optPBE-vdW gives BaSrBi$_4$O$_{12}$ (C2/m, monoclinic) (+1.6% biaxial strain in the (001) plane, other dimensions held) an electron effective mass of 0.41 m0.
r²SCAN+SOC predicts that Zn2SiO4-V (Imma) has a VB spin splitting of 0.00 meV, a linear spin-splitting coefficient for holes of 0.00 eV Å, a conduction-band spin splitting of 0.00 meV and a k-linear conduction-band spin-splitting coefficient of 0.00 eV Å.
r²SCAN predicts that wolframite-type ScTaO$_4$ has a r.m.s. amplitude of vibration of oxygen parallel to the a axis at 298 K of 0.075 Å, a root-mean-square displacement of oxygen atoms along b at 298 K of 0.076 Å and an rms vibrational amplitude of oxygen in the c direction at 298 K of 0.074 Å.
r²SCAN+U predicts that Cu$_{11}$O$_2$(AsO$_4$)$_6$ (P-1, triclinic) has a volume of 11.4 Å³/atom.
r²SCAN gives U$_2$Ir$_2$Sn (P4/mbm, tetragonal) an average Bader volume per U atom of 19.3 Å3, an average Bader volume per Ir atom of 22.1 Å3 and an average Bader volume per Sn atom of 23.0 Å3.
r²SCAN predicts that Y$_4$ZnN$_3$ (P6$_3$/mmc, hexagonal) has an yttrium 4d density of states at the Fermi energy per eV per yttrium atom of 0.40, a zinc 3d density of states at the Fermi energy per eV per zinc atom of 0.006 and a nitrogen 2p density of states at the Fermi energy per eV per nitrogen atom of 0.038.
r²SCAN gives AlPtS$_2$ (R-3m, rhombohedral) a product of resistivity and electron mean free path in the ab plane of 15.23 10⁻¹⁶ Ω m² and an out-of-plane (c-axis) ρλ product of 30.56 10⁻¹⁶ Ω m².
r²SCAN gives Zr2AlC (R-3m) a DOS at the Fermi level of 0.30 per eV per atom.
r²SCAN+rVV10 gives a Mo (110) coating on KBr (001) (remark: this method failed a lab check: a work of adhesion's change between two substrates) a separation work of 0.47 J m-2, a work of adhesion (capped at twice the metal surface energy) of 0.47 J m-2 and a contact angle (CA) of 149 deg.
r²SCAN+U predicts that Sr$_4$Fe$_4$O$_{11}$ (Cmmm, orthorhombic) has a Fe–O nearest-neighbor distance of 1.86 Å and a Sr–O nearest-neighbor distance of 2.52 Å.
r²SCAN predicts that Sr$_2$ZnS$_3$ (Pnma, orthorhombic) has a volume of 23.6 Å³/atom.
r²SCAN+rVV10 gives C18H8Ag3N3O3 (C2/c) an effective mass of conduction electrons along a direction inclined 16° to the reciprocal lattice vector a* of 1.6 m0, an effective electron mass in the b direction of 5.9 m0 and an electron effective mass along a direction 16° from [001] of 6.2 m0.
r²SCAN+U predicts that Cu$_2$AuF$_6$ (C2/c, monoclinic) has a principal component of the electric field gradient at the copper site of -19.4 ×10²¹ V/m², a Cu-site field-gradient asymmetry parameter of 0.07, an abs(C$_Q$) for Cu of 103 MHz and a highest pure quadrupole resonance frequency of copper of 51.7 MHz.
r²SCAN gives RaCe2CoS5 (I4/mcm) a hull distance of 0.0 meV per atom, an E$_{coh}$ of 5.22 eV atom⁻¹, a theoretical density of 5.59 g cm⁻³ and an energy of formation including the spin-orbit interaction of -2.006 eV atom⁻¹.
r²SCAN gives ZrNb$_2$Ru$_3$ (Cmmm, orthorhombic) a DOS at the Fermi level of 0.95 per eV per atom.
HSE06 gives cubic antiperovskite Sr$_3$PN a calculated E$_g$^dir of 1.30 eV and a calculated band gap including spin-orbit coupling of 1.29 eV.